DFT results

We ran r2SCAN on GaAuO₂ [No. 166] (at 300 K) and found that its lattice contribution to the thermal conductivity parallel to a is 20 W/m·K, its phonon thermal conductivity along b is 20 W/m·K and its c-axis phonon thermal conductivity k_ph is 28 W/m·K.
When perovskite CrHoO₃ (at 300 K) is calculated with r2SCAN+U, the lattice contribution to the thermal conductivity parallel to a is 9.9 W/m·K, the phonon thermal conductivity along b is 8.8 W/m·K and the c-axis phonon thermal conductivity k_ph is 9.1 W/m·K.
We ran r2SCAN on TlZr2(PO4)3 [R-3c] (at 300 K) and found that its lattice contribution to the thermal conductivity parallel to a is 1.3 W/m·K and its phonon thermal conductivity along b is 1.3 W/m·K.
When FeDyO₃ orthoferrite (at 300 K) is calculated with r2SCAN+U, the lattice contribution to the thermal conductivity parallel to a is 5.5 W/m·K, the phonon thermal conductivity along b is 5.3 W/m·K and the c-axis phonon thermal conductivity k_ph is 5.9 W/m·K.
We ran r2SCAN on CuRhLa₂As₂O₂ [No. 115] (at 300 K) (remark: metallic, and in good metals electrons carry most of the heat; the lattice part leaves out scattering by electrons, so may be too high) and found that its κ_L is 2.3 W/m·K, its κ_L (isotopically pure) is 2.3 W/m·K, its lattice thermal conductivity κ_L for 100 nm grains is 2.0 W/m·K, its phonon thermal diffusivity D_ph is 1.1 mm²/s, its isochoric heat capacity Cv is 2.08 MJ/(m³ K) and its heat-capacity-weighted anharmonic linewidth (% of frequency) is 4.7.
We ran r2SCAN+rVV10 on Pd3P2S8 [P-3m1] (at 600 K) and found that its κ_L is 1.3 W/m·K, its κ_L (isotopically pure) is 1.4 W/m·K, its lattice thermal conductivity κ_L for 100 nm grains is 1.1 W/m·K, its phonon thermal diffusivity D_ph is 0.78 mm²/s, its isochoric heat capacity Cv is 1.73 MJ/(m³ K) and its heat-capacity-weighted anharmonic linewidth (% of frequency) is 2.3.
When Zn₄Li₁₀O₉ [No. 137] (at 300 K) is calculated with r2SCAN, the lattice contribution to the thermal conductivity parallel to a is 5.1 W/m·K, the phonon thermal conductivity along b is 5.1 W/m·K and the c-axis phonon thermal conductivity k_ph is 6.8 W/m·K.
When PtSe₂F [No. 2] (at 300 K) is calculated with r2SCAN+rVV10, the lattice contribution to the thermal conductivity parallel to a is 4.8 W/m·K, the phonon thermal conductivity along b is 6.3 W/m·K and the c-axis phonon thermal conductivity k_ph is 1.1 W/m·K.
We ran r2SCAN on LaBa₂SbO₆ [No. 148] (at 300 K) and found that its κ_L is 1.2 W/m·K, its κ_L (isotopically pure) is 1.2 W/m·K, its lattice thermal conductivity κ_L for 100 nm grains is 1.1 W/m·K, its phonon thermal diffusivity D_ph is 0.54 mm²/s, its isochoric heat capacity Cv is 2.14 MJ/(m³ K) and its heat-capacity-weighted anharmonic linewidth (% of frequency) is 5.0.
We ran r2SCAN on KPrPdO3 [C2/m] (at 300 K) and found that its lattice contribution to the thermal conductivity parallel to a is 5.7 W/m·K, its phonon thermal conductivity along b is 5.7 W/m·K and its c-axis phonon thermal conductivity k_ph is 1.7 W/m·K.
We ran r2SCAN+rVV10 on Al₂Zn₃Te₆ [No. 146] (at 600 K) and found that its lattice contribution to the thermal conductivity parallel to a is 2.2 W/m·K, its phonon thermal conductivity along b is 2.2 W/m·K and its c-axis phonon thermal conductivity k_ph is 2.3 W/m·K.
We ran r2SCAN on ZnMnSeS [R3m] (at 300 K) and found that its lattice contribution to the thermal conductivity parallel to a is 14 W/m·K, its phonon thermal conductivity along b is 14 W/m·K and its c-axis phonon thermal conductivity k_ph is 13 W/m·K.
When zircon-type TbAsO₄ (at 600 K) is calculated with r2SCAN, the κ_L is 5.4 W/m·K, the κ_L (isotopically pure) is 5.4 W/m·K, the lattice thermal conductivity κ_L for 100 nm grains is 4.1 W/m·K, the phonon thermal diffusivity D_ph is 1.9 mm²/s, the isochoric heat capacity Cv is 2.84 MJ/(m³ K) and the heat-capacity-weighted anharmonic linewidth (% of frequency) is 2.9.
When CaSr₂P₄ [No. 43] (at 300 K) is calculated with r2SCAN+rVV10, the lattice contribution to the thermal conductivity parallel to a is 2.5 W/m·K, the phonon thermal conductivity along b is 1.8 W/m·K and the c-axis phonon thermal conductivity k_ph is 2.6 W/m·K.
We ran r2SCAN on half-Heusler BiCoZr (at 600 K) and found that its κ_L is 8.2 W/m·K, its κ_L (isotopically pure) is 8.3 W/m·K, its lattice thermal conductivity κ_L for 100 nm grains is 6.0 W/m·K, its phonon thermal diffusivity D_ph is 4.0 mm²/s, its isochoric heat capacity Cv is 2.07 MJ/(m³ K) and its heat-capacity-weighted anharmonic linewidth (% of frequency) is 1.1.
When chondrodite (Mg₅Si₂O₈F₂) (at 600 K) is calculated with r2SCAN, the lattice contribution to the thermal conductivity parallel to a is 4.3 W/m·K, the phonon thermal conductivity along b is 5.7 W/m·K and the c-axis phonon thermal conductivity k_ph is 4.0 W/m·K.
We ran r2SCAN on AlBa₃HO₄ [No. 62] (at 300 K) and found that its κ_L is 1.8 W/m·K, its κ_L (isotopically pure) is 1.8 W/m·K, its lattice thermal conductivity κ_L for 100 nm grains is 1.4 W/m·K, its phonon thermal diffusivity D_ph is 0.96 mm²/s, its isochoric heat capacity Cv is 1.88 MJ/(m³ K) and its heat-capacity-weighted anharmonic linewidth (% of frequency) is 3.9.
When Zn3Ti2O7 [Cmc21] (at 300 K) is calculated with r2SCAN, the κ_L is 2.9 W/m·K, the κ_L (isotopically pure) is 2.9 W/m·K, the lattice thermal conductivity κ_L for 100 nm grains is 2.4 W/m·K, the phonon thermal diffusivity D_ph is 0.91 mm²/s, the isochoric heat capacity Cv is 3.19 MJ/(m³ K) and the heat-capacity-weighted anharmonic linewidth (% of frequency) is 4.8.
When Ga₂Mg₂SrN₄ [No. 8] (at 300 K) is calculated with r2SCAN, the lattice contribution to the thermal conductivity parallel to a is 7.2 W/m·K, the phonon thermal conductivity along b is 13 W/m·K and the c-axis phonon thermal conductivity k_ph is 6.9 W/m·K.
We ran r2SCAN on Al4B6O15 [R3] (at 600 K) and found that its lattice contribution to the thermal conductivity parallel to a is 4.8 W/m·K, its phonon thermal conductivity along b is 4.8 W/m·K and its c-axis phonon thermal conductivity k_ph is 10 W/m·K.
We ran r2SCAN on CaAgP [Pnma] (at 300 K) and found that its lattice contribution to the thermal conductivity parallel to a is 1.7 W/m·K, its phonon thermal conductivity along b is 2.1 W/m·K and its c-axis phonon thermal conductivity k_ph is 1.4 W/m·K.
We ran r2SCAN on MgP [No. 136] (at 600 K) and found that its lattice contribution to the thermal conductivity parallel to a is 5.6 W/m·K, its phonon thermal conductivity along b is 5.6 W/m·K and its c-axis phonon thermal conductivity k_ph is 6.8 W/m·K.
We ran r2SCAN+U on MoVSc₂O₆ [No. 146] (at 600 K) and found that its lattice contribution to the thermal conductivity parallel to a is 6.3 W/m·K, its phonon thermal conductivity along b is 6.3 W/m·K and its c-axis phonon thermal conductivity k_ph is 6.4 W/m·K.
When CuBa₂O₂F₂ [No. 139] (at 300 K) is calculated with r2SCAN, the κ_L is 3.5 W/m·K, the κ_L (isotopically pure) is 3.6 W/m·K, the lattice thermal conductivity κ_L for 100 nm grains is 2.9 W/m·K, the phonon thermal diffusivity D_ph is 1.5 mm²/s, the isochoric heat capacity Cv is 2.33 MJ/(m³ K) and the heat-capacity-weighted anharmonic linewidth (% of frequency) is 3.8.
When SrMnB₂O₆ [No. 148] (at 300 K) is calculated with r2SCAN+U, the lattice contribution to the thermal conductivity parallel to a is 11 W/m·K, the phonon thermal conductivity along b is 11 W/m·K and the c-axis phonon thermal conductivity k_ph is 5.9 W/m·K.
When RhCrZnO₄ [No. 74] (at 300 K) is calculated with r2SCAN+U, the lattice contribution to the thermal conductivity parallel to a is 47 W/m·K, the phonon thermal conductivity along b is 54 W/m·K and the c-axis phonon thermal conductivity k_ph is 48 W/m·K.
We ran r2SCAN on Dy₂OS₂ [No. 62] (at 300 K) and found that its κ_L is 4.5 W/m·K, its κ_L (isotopically pure) is 4.5 W/m·K, its lattice thermal conductivity κ_L for 100 nm grains is 2.8 W/m·K, its phonon thermal diffusivity D_ph is 2.4 mm²/s, its isochoric heat capacity Cv is 1.85 MJ/(m³ K) and its heat-capacity-weighted anharmonic linewidth (% of frequency) is 1.5.
We ran r2SCAN on Na₂C₂O₄ [No. 14] (at 300 K) and found that its c-axis phonon thermal conductivity k_ph is 1.7 W/m·K.
We ran r2SCAN+rVV10 on PSe [No. 12] (at 600 K) and found that its κ_L is 2.2 W/m·K, its κ_L (isotopically pure) is 2.2 W/m·K, its lattice thermal conductivity κ_L for 100 nm grains is 1.9 W/m·K, its phonon thermal diffusivity D_ph is 1.3 mm²/s, its isochoric heat capacity Cv is 1.61 MJ/(m³ K) and its heat-capacity-weighted anharmonic linewidth (% of frequency) is 4.7.
We ran r2SCAN on FeAsP [No. 14] (at 300 K) and found that its κ_L is 32 W/m·K, its κ_L (isotopically pure) is 33 W/m·K, its lattice thermal conductivity κ_L for 100 nm grains is 17 W/m·K, its phonon thermal diffusivity D_ph is 13 mm²/s, its isochoric heat capacity Cv is 2.57 MJ/(m³ K) and its heat-capacity-weighted anharmonic linewidth (% of frequency) is 0.26.
When Ba₅Se₄S [No. 71] (at 300 K) is calculated with r2SCAN+rVV10, the κ_L is 5.6 W/m·K, the κ_L (isotopically pure) is 5.7 W/m·K, the lattice thermal conductivity κ_L for 100 nm grains is 3.5 W/m·K, the phonon thermal diffusivity D_ph is 4.9 mm²/s, the isochoric heat capacity Cv is 1.14 MJ/(m³ K) and the heat-capacity-weighted anharmonic linewidth (% of frequency) is 1.4.
When Cs4Mg3H10 [Cmce] (at 300 K) is calculated with r2SCAN, the lattice contribution to the thermal conductivity parallel to a is 2.8 W/m·K, the phonon thermal conductivity along b is 1.6 W/m·K and the c-axis phonon thermal conductivity k_ph is 1.4 W/m·K.